We ran r2SCAN+U on tavorite Fe(SO<sub>4</sub>)F in C2/c (for T = 300 K) and found that its heat-carrier mean free path (median) is 22 nm, its thermal-conductivity-weighted median phonon group velocity is 3.2 km/s and its τ<sub>median</sub> of heat-conducting phonons is 5.4 ps. We ran MS2 on PbGe<sub>3</sub>Te<sub>4</sub> in R3m (external pressure of 1 GPa) and found that its volume per atom is 28 Å3/atom. We ran r2SCAN+rVV10 on SmBiMoO<sub>5</sub> in P-1 and found that its formation energy is -2.5 eV atom⁻¹. When Ca<sub>5</sub>In<sub>2</sub>Sb<sub>6</sub> in Pbam is calculated with hybrid DFT (HSE06), the calculated band gap E<sub>g</sub> is 0.6 eV. In experiments on it, the band gap is 0.64 eV (orthorhombic). We ran DFT (r2SCAN) on CaCuCrS<sub>3</sub> in P2<sub>1</sub>/m and found that its EFG tensor eigenvalue V<sub>zz</sub> for Ca is 1.19 ×10²¹ V/m², its calcium electric field gradient (EFG) asymmetry parameter is 0.20, its modulus of the calcium nuclear quadrupole coupling e²Qq/h is 1.18 MHz, its maximum calcium nuclear quadrupole resonance (NQR) frequency is 0.251 MHz, its EFG tensor eigenvalue V<sub>zz</sub> for Cu is -1.10 ×10²¹ V/m² and its copper electric field gradient (EFG) asymmetry parameter is 0.93. When Ba<sub>2</sub>MnS<sub>3</sub> in Pnma is calculated with DFT (r2SCAN), the mass density is 4.31 g/cm3, the signed distance to the hull of all other phases (positive above) is -11 meV atom⁻¹ and the cohesive energy per atom is 4.72 eV atom⁻¹. When BaSrLaBiO<sub>6</sub> in P-1 is calculated with DFT (r2SCAN), the distance to the convex hull is 11 meV atom⁻¹, the cohesive energy per atom is 5.30 eV atom⁻¹, the mass density is 6.73 g/cm3 and the formation energy E<sub>f</sub> calculated with spin–orbit coupling (SOC) is -2.540 eV atom⁻¹. When the SrAuAg(11-20) surface in P-6m2 (t<sub>film</sub> = 4.7 Å) is calculated with rMS-RPBEl, the electron work function is 3.6 eV. When BaAuZnGa2 in I-4m2 is calculated with DFT (r2SCAN), the L* is 82, the colour parameter a* is -6, the CIELAB yellow-blue coordinate b* is 10 and the colour coordinate C* (CIELAB) is 11. When orthorhombic LaScO<sub>3</sub> in Pnma (+2.4% strain along [010], no Poisson relaxation) is calculated with DFT-PBEsol, the ε<sub>s</sub> is 35. Experimentally, unstrained LaScO3 (Pnma) has a static permittivity of 30 (298 K). When ordered BeTe<sub>0.6</sub>Se<sub>0.4</sub> in I-4m2 is calculated with DFT (r2SCAN), the ion-clamped dielectric constant (r²SCAN) is 6.42. When HfZr2Sb3 in Cmcm is calculated with DFT (r2SCAN), the J<sub>s</sub> is 0.015 T and the spin polarization at E<sub>F</sub> is -16 %. When SrIn<sub>2</sub>As in Amm2 is calculated with r2SCAN+rVV10, the volume per atom is 28 Å3/atom. When La<sub>2</sub>YCo<sub>2</sub> in C2/c is calculated with DFT (r2SCAN), the ρλ product along the least favorable axis is 36.4 ×10⁻¹⁶ Ω m². We ran HISS on Ti<sub>5</sub>Ga in Cmmm (remark: without LO-TO splitting) and found that its top zone-centre optical mode is 285 cm-1. We ran r2SCAN+rVV10 on In3Te2Se in I4/mmm and found that its √⟨u_c²⟩ of In at 298 K is 0.134 Å, its In RMS displacement ⊥ c at 298 K is 0.124 Å, its √⟨u_c²⟩ of Te at 298 K is 0.120 Å, its Te RMS displacement ⊥ c at 298 K is 0.100 Å, its √⟨u_c²⟩ of Se at 298 K is 0.113 Å and its Se RMS displacement ⊥ c at 298 K is 0.134 Å.